Computed values

| formula | space group | theory | remark | energy relative to the I4/mmm order [meV/atom] |
|---|---|---|---|---|
| orthorhombic Y4Sb3Bi | Pmmm | LDA | doubtful: it includes the strain energy of another functional's geometry | -0.814 |